Simulation summary

| Formula | Space group | Theory | Remark | Result |
|---|---|---|---|---|
| monoclinic Mo2O11P3 | C2 | r2SCAN+U shifted to the HSE06 gap | - | calculated onset above band gap 0.03 eV; onset of direct absorption at 10 per μm 1.48 eV; direct absorption at 589 nm 2.1 per μm; efficiency of an ideal solar cell 0.5 μm thick by direct absorption 27.1 % |
| orthorhombic As2HgSr2 | Cmc2_1 | r2SCAN+rVV10 shifted to the HSE06 gap | - | calculated onset above band gap 0.21 eV; onset of direct absorption at 10 per μm 1.82 eV; direct absorption at 589 nm 13 per μm; efficiency of an ideal solar cell 0.5 μm thick by direct absorption 20.4 % |
| tetragonal Ba4P4Si | P4_2/nmc | r2SCAN+rVV10 shifted to the HSE06 gap | - | calculated onset above band gap 0.50 eV; onset of direct absorption at 10 per μm 1.82 eV; direct absorption at 589 nm 15 per μm; efficiency of an ideal solar cell 0.5 μm thick by direct absorption 21.0 % |
| hexagonal As2Ba2Mg2O | P6_3/mmc | r2SCAN+rVV10 shifted to the HSE06 gap | - | calculated onset above band gap 0.54 eV; onset of direct absorption at 10 per μm 2.55 eV; direct absorption at 589 nm 0.00 per μm; efficiency of an ideal solar cell 0.5 μm thick by direct absorption 13.0 % |
| KLaPo2 | R-3m | r2SCAN+rVV10 shifted to the HSE06 gap | - | calculated onset above band gap 0.68 eV; onset of direct absorption at 10 per μm 2.69 eV; direct absorption at 589 nm 0.00 per μm; efficiency of an ideal solar cell 0.5 μm thick by direct absorption 7.6 % |
| KLu2CuS4 | Cmcm | r2SCAN shifted to the HSE06 gap | - | calculated onset above band gap 0.44 eV; onset of direct absorption at 10 per μm 3.88 eV; direct absorption at 589 nm 0.00 per μm; efficiency of an ideal solar cell 0.5 μm thick by direct absorption 8.5 % |
| monoclinic Ag2SnTe2 | Pm | r2SCAN+rVV10 shifted to the HSE06 gap | - | calculated onset above band gap 0.15 eV; onset of direct absorption at 10 per μm 1.46 eV; direct absorption at 589 nm 48 per μm; efficiency of an ideal solar cell 0.5 μm thick by direct absorption 18.0 % |
| Nb3SI4Cl3 | P3m1 | r2SCAN+rVV10 shifted to the HSE06 gap | - | calculated onset above band gap 0.04 eV; onset of direct absorption at 10 per μm 1.77 eV; direct absorption at 589 nm 6.8 per μm; efficiency of an ideal solar cell 0.5 μm thick by direct absorption 28.6 % |
| monoclinic InLaMnS3 | P2_1/m | r2SCAN+rVV10 shifted to the HSE06 gap | - | calculated onset above band gap 0.22 eV; onset of direct absorption at 10 per μm 2.85 eV; direct absorption at 589 nm 0.00 per μm; efficiency of an ideal solar cell 0.5 μm thick by direct absorption 9.8 % |
| TlScSe2 | P63/mmc | r2SCAN+rVV10 shifted to the HSE06 gap | - | calculated onset above band gap 1.50 eV; onset of direct absorption at 10 per μm 3.04 eV; direct absorption at 589 nm 0.021 per μm; efficiency of an ideal solar cell 0.5 μm thick by direct absorption 3.9 % |
| monoclinic BrHgIO2Pb2 | Cm | r2SCAN shifted to the HSE06 gap + spin-orbit coupling | - | calculated onset above band gap 0.47 eV; onset of direct absorption at 10 per μm 3.37 eV; direct absorption at 589 nm 0.00 per μm; efficiency of an ideal solar cell 0.5 μm thick by direct absorption 3.9 % |
| tetragonal BaSe4SnTl2 | I-42m | r2SCAN+rVV10 shifted to the HSE06 gap | - | calculated onset above band gap 0.84 eV; onset of direct absorption at 10 per μm 2.44 eV; direct absorption at 589 nm 0.43 per μm; efficiency of an ideal solar cell 0.5 μm thick by direct absorption 11.5 % |
| triclinic C36H26Cl2N2O8 | P-1 | r2SCAN+rVV10 shifted to the HSE06 gap | - | calculated onset above band gap 0.14 eV; onset of direct absorption at 10 per μm 2.96 eV; direct absorption at 589 nm 0.00 per μm; efficiency of an ideal solar cell 0.5 μm thick by direct absorption 5.7 % |
| monoclinic FeP4 | P2_1/c | r2SCAN shifted to the HSE06 gap | - | calculated onset above band gap 0.47 eV; onset of direct absorption at 10 per μm 2.30 eV; direct absorption at 589 nm 4.8 per μm; efficiency of an ideal solar cell 0.5 μm thick by direct absorption 17.7 % |
| orthorhombic RhSSb | Pmn2_1 | r2SCAN shifted to the HSE06 gap | - | calculated onset above band gap 0.98 eV; onset of direct absorption at 10 per μm 1.98 eV; direct absorption at 589 nm 16 per μm; efficiency of an ideal solar cell 0.5 μm thick by direct absorption 7.1 % |
| trigonal BaO6PdPt | P312 | r2SCAN shifted to the HSE06 gap | - | calculated onset above band gap 0.26 eV; onset of direct absorption at 10 per μm 1.29 eV; efficiency of an ideal solar cell 0.5 μm thick by direct absorption 23.9 % |
| orthorhombic NbNi2Sn2Y | Pmn2_1 | r2SCAN shifted to the HSE06 gap | - | calculated onset above band gap 0.40 eV; onset of direct absorption at 10 per μm 1.16 eV; direct absorption at 589 nm 62 per μm; efficiency of an ideal solar cell 0.5 μm thick by direct absorption 11.6 % |
| monoclinic As4Fe | C2/c | r2SCAN shifted to the HSE06 gap | - | calculated onset above band gap 0.27 eV; onset of direct absorption at 10 per μm 1.87 eV; direct absorption at 589 nm 17 per μm; efficiency of an ideal solar cell 0.5 μm thick by direct absorption 24.8 % |
| tetragonal AgInMn2S4 | I-42m | r2SCAN shifted to the HSE06 gap | - | calculated onset above band gap 0.07 eV; onset of direct absorption at 10 per μm 3.40 eV; direct absorption at 589 nm 0.00 per μm; efficiency of an ideal solar cell 0.5 μm thick by direct absorption 8.4 % |
| monoclinic Nd2TbTe6Tl3 | C2/m | r2SCAN+rVV10 shifted to the HSE06 gap | 4f levels left out | calculated onset above band gap 1.27 eV; onset of direct absorption at 10 per μm 2.75 eV; direct absorption at 589 nm 0.13 per μm; efficiency of an ideal solar cell 0.5 μm thick by direct absorption 6.1 % |
| monoclinic LaNa3Se6U2 | C2/m | r2SCAN+rVV10 shifted to the HSE06 gap | - | calculated onset above band gap 0.06 eV; onset of direct absorption at 10 per μm 0.98 eV; direct absorption at 589 nm 9.5 per μm; efficiency of an ideal solar cell 0.5 μm thick by direct absorption 26.7 % |
| rhombohedral ErTe2Tl | R-3m | r2SCAN+rVV10 shifted to the HSE06 gap | 4f levels left out | calculated onset above band gap 1.58 eV; onset of direct absorption at 10 per μm 3.04 eV; direct absorption at 589 nm 0.00 per μm; efficiency of an ideal solar cell 0.5 μm thick by direct absorption 3.6 % |
| Ga2SnGeS6 | Fdd2 | r2SCAN+rVV10 shifted to the HSE06 gap | - | calculated onset above band gap 0.61 eV; onset of direct absorption at 10 per μm 3.41 eV; direct absorption at 589 nm 0.00 per μm; efficiency of an ideal solar cell 0.5 μm thick by direct absorption 10.0 % |
| SrAgScSe2S | Cmcm | r2SCAN shifted to the HSE06 gap | - | calculated onset above band gap 0.38 eV; onset of direct absorption at 10 per μm 3.09 eV; direct absorption at 589 nm 0.00 per μm; efficiency of an ideal solar cell 0.5 μm thick by direct absorption 13.2 % |
| orthorhombic La3MnO6 | Cmc2_1 | r2SCAN+U shifted to the HSE06 gap | - | calculated onset above band gap 0.03 eV; onset of direct absorption at 10 per μm 4.42 eV; direct absorption at 589 nm 0.00 per μm; efficiency of an ideal solar cell 0.5 μm thick by direct absorption 15.3 % |
| monoclinic MnO8V3Zn2 | C2/m | r2SCAN+U shifted to the HSE06 gap | - | calculated onset above band gap 0.02 eV; onset of direct absorption at 10 per μm 2.45 eV; direct absorption at 589 nm 7.1 per μm; efficiency of an ideal solar cell 0.5 μm thick by direct absorption 22.3 % |
| TbTmGeCl2 | P3m1 | r2SCAN+rVV10 shifted to the HSE06 gap | 4f levels left out | calculated onset above band gap 0.55 eV; onset of direct absorption at 10 per μm 0.97 eV; direct absorption at 589 nm 38 per μm; efficiency of an ideal solar cell 0.5 μm thick by direct absorption 5.9 % |
| tetragonal BiOPSr4 | I4mm | r2SCAN shifted to the HSE06 gap + spin-orbit coupling | - | calculated onset above band gap 0.10 eV; onset of direct absorption at 10 per μm 2.35 eV; direct absorption at 589 nm 7.7 per μm; efficiency of an ideal solar cell 0.5 μm thick by direct absorption 29.2 % |
| trigonal MoSe2Te4W2 | P3m1 | r2SCAN+rVV10 shifted to the HSE06 gap | - | calculated onset above band gap 0.94 eV; onset of direct absorption at 10 per μm 1.67 eV; direct absorption at 589 nm 23 per μm; efficiency of an ideal solar cell 0.5 μm thick by direct absorption 4.9 % |
| MgFeSn2O6 | P1 | r2SCAN+U shifted to the HSE06 gap | - | calculated onset above band gap 1.85 eV; onset of direct absorption at 10 per μm 4.57 eV; direct absorption at 589 nm 0.16 per μm; efficiency of an ideal solar cell 0.5 μm thick by direct absorption 5.2 % |
| Li2PbSiSe4 | Cm | r2SCAN shifted to the HSE06 gap | - | calculated onset above band gap 0.12 eV; onset of direct absorption at 10 per μm 2.74 eV; direct absorption at 589 nm 0.00 per μm; efficiency of an ideal solar cell 0.5 μm thick by direct absorption 10.7 % |
| monoclinic AgK2O12Pu3 | C2/m | r2SCAN shifted to the HSE06 gap | - | calculated onset above band gap 0.09 eV; onset of direct absorption at 10 per μm 2.76 eV; direct absorption at 589 nm 0.88 per μm; efficiency of an ideal solar cell 0.5 μm thick by direct absorption 19.2 % |